{"compound": "BaPdH3", "space_group": "Pm-3m", "method": "r²SCAN", "unit cell volume [Å³]": 62.65, "number of formula units Z": 1}
{"compound": "HgB4As4S", "space_group": "I-4", "method": "r2SCAN+rVV10", "volume of the unit cell [Å³]": 307.4, "number of atoms in the cell": 20}
{"compound": "FeGa3O6", "space_group": "Cm", "method": "r²SCAN", "unit-cell volume (20 atoms) [Å³]": 213.6}
{"compound": "GaAsS3Se", "space_group": "P1", "method": "PBEsol", "volume of the unit cell (6 atoms) [Å³]": 143.9}
{"compound": "K2CdZrO4", "space_group": "I-4", "method": "vdW-DF3-opt2", "unit-cell volume [Å³]": 293.2, "number of atoms in the cell": 16}
{"compound": "AgCdAlTe3", "space_group": "I-42d", "method": "r²SCAN", "unit-cell volume (Z = 8) [Å³]": 1545}
{"compound": "YZnP", "space_group": "P-6m2", "method": "LDA", "volume of the unit cell [Å³]": 51.65, "number of atoms in the cell": 3}
{"compound": "Al6P5Sb", "space_group": "P3m1", "method": "TPSS", "unit cell volume [Å³]": 264.6, "number of formula units Z": 1, "volume per atom [Å³]": 22.05}
{"compound": "Ti3VO8", "space_group": "Immm", "method": "CHGNet 0.3.0 (machine-learned potential)", "unit cell volume [Å³]": 254.7, "number of formula units Z": 2}
{"compound": "Al3BC3", "space_group": "P63/mmc", "method": "r²SCAN", "unit cell volume (14 atoms) [Å³]": 159.0}
{"compound": "rock salt niobium(IV) carbide", "space_group": "Fm-3m", "method": "PET-OMat-S (machine-learned potential)", "volume of the conventional unit cell [Å³]": 91.40, "number of atoms in the cell": 8, "volume per atom [Å³]": 11.43}
{"compound": "Nb2Ru", "space_group": "P4/mmm", "method": "r²SCAN", "volume of the conventional unit cell (6 atoms) [Å³]": 99.00}